Simulation summary

r2SCAN meta-GGA gives Sr2MgTeO6 in R-3, rhombohedral a unit cell volume (hexagonal axes) of 373.2 Å³ and a number of formula units Z of 3.

r2SCAN+SOC predicts that Mg2ZrIn in P4/mmm, tetragonal has a unit cell volume of 85.63 Å³ and a number of formula units Z of 1.